DFT results

formula	space group	method	remark	result
Nb8NiPTe8	#18	r2SCAN+rVV10	-	volume of the conventional unit cell 932.4 Å³; number of atoms in the cell 36
AlGaN2	#156	PBE	-	unit cell volume (12 atoms) 134.6 Å³; volume per atom 11.22 Å³
GaNPSb	#156	HSE06	-	unit-cell volume 150.8 Å³; number of atoms in the cell 8; volume per atom 18.85 Å³
FeCoNi	P3m1	EAM (force field)	-	volume of the unit cell 33.51 Å³; number of atoms in the cell 3
CaCu2Mg2	#139	r2SCAN	-	volume of the conventional unit cell 204.4 Å³; number of formula units Z 2; volume per atom 20.44 Å³
Na2BaPtO4	I-4m2	AM05	-	cell volume (Z = 2) 247.9 Å³
WNb2	P-3m1	SevenNet-0 (machine-learned potential)	-	unit cell volume 52.53 Å³; number of atoms in the cell 3
Lu2HgS4	Fd-3m	MACE-MPA-0 (machine-learned potential)	-	conventional cell volume 1402 Å³; number of formula units Z 8
LaCuSe2	P21/c	r2SCAN	-	unit-cell volume (16 atoms) 373.8 Å³
NaSr2SiI	P4mm	PET-OMat-S (machine-learned potential)	-	cell volume V (5 atoms) 219.8 Å³
KBaHgBi	F-43m	PET-MAD-S 1.6 (machine-learned potential)	-	unit cell volume 602.8 Å³; number of formula units Z 4; volume per atom 37.68 Å³
AsBe2P3Pb2	#160	r2SCAN	-	volume of the unit cell (hexagonal axes) 523.6 Å³; number of formula units Z 3
BaHI	P4/nmm	r2SCAN	-	unit cell volume 175.3 Å³; number of atoms in the cell 6
Cl2CsKO8	#166	PBEsol	-	cell volume V (hexagonal axes) 616.3 Å³; number of atoms in the cell 36
AuKSe2	#127	r2SCAN+rVV10	-	volume of the conventional unit cell 215.0 Å³; number of formula units Z 2
Sr15LuCu31PdO32	Pm	B3LYP	-	unit-cell volume 1278 Å³; number of atoms in the cell 80
PbTiO3	P4mm	PET-OMAD-S (machine-learned potential)	-	cell volume (5 atoms) 63.17 Å³; volume per atom 12.63 Å³
Ca2OSe	P4/nmm	SevenNet-l3i5 (machine-learned potential)	-	conventional cell volume 168.3 Å³; number of formula units Z 2
C5Ta3W2	#71	MACE-MPA-0 (machine-learned potential)	-	volume of the unit cell 218.4 Å³; number of formula units Z 2
CO2 phase I	-	LDA	-	volume of the unit cell (Z = 4) 148.6 Å³
B-type Nd2O3	-	r2SCAN+U	-	unit cell volume 473.4 Å³; number of atoms in the cell 30; volume per atom 15.78 Å³
NaO6SbSc2	#146	SevenNet-0 (machine-learned potential)	-	unit cell volume (hexagonal axes, Z = 3) 376.1 Å³; volume per atom 12.54 Å³
Ge2TaZr2	#127	optB88-vdW	-	unit cell volume 187.0 Å³; number of atoms in the cell 10; volume per atom 18.70 Å³
STeZn2	#156	PBE	-	unit cell volume 99.81 Å³; number of formula units Z 1
FeK6O12W2	#12	r2SCANh	-	unit cell volume 1480 Å³; number of atoms in the cell 84
PbSi3	P3m1	PET-OMat-S (machine-learned potential)	-	cell volume (Z = 3) 301.3 Å³; volume per atom 25.10 Å³
MoNa2O4	#227	LAK	-	unit cell volume (Z = 8) 738.0 Å³
PdIn4	Im-3m	r2SCAN	-	volume of the unit cell 250.5 Å³; number of atoms in the cell 10; volume per atom 25.05 Å³
CrGeMnV	#216	LDA	doubtful	unit cell volume 185.3 Å³; number of formula units Z 4; volume per atom 11.58 Å³
AsIr2LaSn	#129	r2SCAN	-	unit-cell volume 204.9 Å³; number of atoms in the cell 10; volume per atom 20.49 Å³
Sr4Mg3FeF16	Cm	PBE+U	-	unit cell volume (Z = 2) 679.2 Å³
AlCuPt2	#123	LDA	-	conventional cell volume (4 atoms) 53.52 Å³; volume per atom 13.38 Å³